[r2SCAN] BiPd3Se [Imma]: reflectance (450 nm) = 46 %, reflectance (550 nm) = 56 %, reflectance (633 nm) = 60 %, reflectance (650 nm) = 61 %
[r2SCAN] PtPd5Y2 [Pbam]: reflectance (450 nm) = 59 %, reflectance (550 nm) = 51 %, reflectance (633 nm) = 45 %, reflectance (650 nm) = 44 %
[r2SCAN] ordered ZrGa0.5Al1.5 [R-3m]: reflectance (450 nm) = 54 %, reflectance (550 nm) = 54 %, reflectance (633 nm) = 59 %, reflectance (650 nm) = 59 %
[r2SCAN] SnRu2Sc [P4/mmm]: reflectance (450 nm) = 42 %, reflectance (550 nm) = 48 %, reflectance (633 nm) = 45 %, reflectance (650 nm) = 44 %
[r2SCAN+rVV10] Pd2CuTe6 [P-31m]: reflectance (450 nm) = 76 %, reflectance (550 nm) = 81 %, reflectance (633 nm) = 80 %, reflectance (650 nm) = 80 %
[r2SCAN] Ga2Rh4FeMg [P4/mmm]: reflectance (450 nm) = 54 %, reflectance (550 nm) = 54 %, reflectance (633 nm) = 53 %, reflectance (650 nm) = 53 %
[r2SCAN] CaPtAgAl5 [Imm2]: reflectance (450 nm) = 61 %, reflectance (550 nm) = 59 %, reflectance (633 nm) = 56 %, reflectance (650 nm) = 56 %
[r2SCAN] In2ZnPtBa [P4/nmm]: reflectance (450 nm) = 48 %, reflectance (550 nm) = 65 %, reflectance (633 nm) = 66 %, reflectance (650 nm) = 67 %
[r2SCAN] Ti10NiSnSb4 [I422]: reflectance (450 nm) = 43 %, reflectance (550 nm) = 43 %, reflectance (633 nm) = 47 %, reflectance (650 nm) = 49 %
[r2SCAN] RhLaGe2 [Cmcm]: reflectance (450 nm) = 41 %, reflectance (550 nm) = 46 %, reflectance (633 nm) = 47 %, reflectance (650 nm) = 48 %
[r2SCAN] Nb12PtAu3 [Pmmm]: reflectance (450 nm) = 65 %, reflectance (550 nm) = 65 %, reflectance (633 nm) = 65 %, reflectance (650 nm) = 65 %
[r2SCAN] YZnIn [P-6m2]: reflectance (450 nm) = 47 %, reflectance (550 nm) = 44 %, reflectance (633 nm) = 45 %, reflectance (650 nm) = 47 %
[r2SCAN] CaPd5Ga7 [Imm2]: reflectance (450 nm) = 55 %, reflectance (550 nm) = 58 %, reflectance (633 nm) = 64 %, reflectance (650 nm) = 65 %
[r2SCAN] Sn3In2Sr3 [Cmcm]: reflectance (450 nm) = 59 %, reflectance (550 nm) = 56 %, reflectance (633 nm) = 53 %, reflectance (650 nm) = 52 %
[r2SCAN] In4Ag3PdSr2 [P-4m2]: reflectance (450 nm) = 58 %, reflectance (550 nm) = 75 %, reflectance (633 nm) = 77 %, reflectance (650 nm) = 77 %
[r2SCAN] Sc2MgS3 [Pnma]: reflectance (450 nm) = 4 %, reflectance (550 nm) = 29 %, reflectance (633 nm) = 53 %, reflectance (650 nm) = 56 %